First-principles data

r2SCAN+U+rVV10 gives K3Mo2Cl9 (space group P63/m) a nearest neighbours (Mo–Cl) of 2.40 Å and a nearest neighbours (K–Cl) of 3.20 Å.